First-principles data

crystal & space group & case & functional & result \\
\hline
Ag2 Ge2 Sm1 & I4/mmm & - & r2SCAN & average DOS within approximately ±0.2 eV of the Fermi level 1.160 states/eV per atom; near-E$_F$ spin polarization 76.77 %; largest on-site spin moment 5.348 Bohr magnetons \\
Hf1 P2 Sc1 & I4$_1$/amd & - & HSE06 & average DOS within approximately ±0.2 eV of the Fermi level 0.289 states/eV per atom \\
Pt3In & P63/mmc & (0001) surface, 11.5 Å film & WC & average DOS within approximately ±0.2 eV of the Fermi level 0.927 states/eV per atom \\
CaLa2Ga & P4mm & - & r2SCAN & average DOS within approximately ±0.2 eV of the Fermi level 0.906 states/eV per atom; average v$_F$ 2.599 10⁵ m/s; direction-averaged ω$_p$ 2.529 eV; intraband plasma energy for polarisation parallel to the basal plane 2.934 eV; intraband plasma energy for polarisation parallel to the c axis 1.404 eV; product of resistivity and electron mean free path, averaged over directions 27.30 10⁻¹⁶ Ω m² \\
Po1 Se3 & Im$\bar{3}$m & +0.75% biaxial strain in the (001) plane & r2SCAN & average DOS within approximately ±0.2 eV of the Fermi level 0.570 states/eV per atom; average v$_F$ 12.75 10⁵ m/s; E$_{strained}$ − E$_{unstrained}$ 0.740 meV/atom; average in-plane stress (tensile positive) 0.873 GPa \\
MoNiCu2 & P4mm & (110) surface, 7.3 Å film & LDA & average DOS within approximately ±0.2 eV of the Fermi level 0.708 states/eV per atom \\
Co8 Ru1 & I4/mmm & - & PBEsol & average DOS within approximately ±0.2 eV of the Fermi level 1.322 states/eV per atom; near-E$_F$ spin polarization -40.49 %; largest on-site spin moment 1.706 Bohr magnetons \\
HfZr2NiSi4 & Pm & on the lattice of HfTi2NiSi4 & r2SCAN & average DOS within approximately ±0.2 eV of the Fermi level 0.408 states/eV per atom \\
In1 Ru1 Zr2 & P4/mmm & - & HSE06 & average DOS within approximately ±0.2 eV of the Fermi level 0.608 states/eV per atom; average v$_F$ 3.297 10⁵ m/s \\
Ba1 Pt1 Sn1 & P$\bar{6}$m2 & - & PBEsol & average DOS within approximately ±0.2 eV of the Fermi level 0.801 states/eV per atom; average v$_F$ 4.285 10⁵ m/s \\
Au1 Ir1 Y2 & Fm$\bar{3}$m & - & r2SCAN & average DOS within approximately ±0.2 eV of the Fermi level 0.493 states/eV per atom; average v$_F$ 7.092 10⁵ m/s; Hill-averaged shear modulus G$_H$ 38.52 GPa; E$_{VRH}$ 104.1 GPa; elastic stiffness coefficient c$_{11}$ 167.8 GPa; elastic stiffness coefficient c$_{12}$ 90.59 GPa \\
Al1 Ir7 & Fm$\bar{3}$m & - & PBEsol & average DOS within approximately ±0.2 eV of the Fermi level 0.763 states/eV per atom \\
Cd1 Pb2 Sn1 Te4 & P4mm & - & optPBE-vdW & average DOS within approximately ±0.2 eV of the Fermi level 0.120 states/eV per atom \\
B4 Sc1 Ta1 & Immm & - & HISS & average DOS within approximately ±0.2 eV of the Fermi level 0.101 states/eV per atom \\
La2 Pd1 Si1 & Amm2 & - & r2SCAN+SOC & average DOS within approximately ±0.2 eV of the Fermi level 0.554 states/eV per atom; average v$_F$ 2.393 10⁵ m/s \\
Cd2CoSn & P63/mmc & - & PBEsol & average DOS within approximately ±0.2 eV of the Fermi level 0.356 states/eV per atom; Hill-averaged shear modulus G$_H$ 40.19 GPa; E$_{VRH}$ 106.3 GPa; elastic stiffness coefficient c$_{11}$ 168.3 GPa; elastic stiffness coefficient c$_{12}$ 106.5 GPa; elastic stiffness coefficient c$_{13}$ 52.88 GPa \\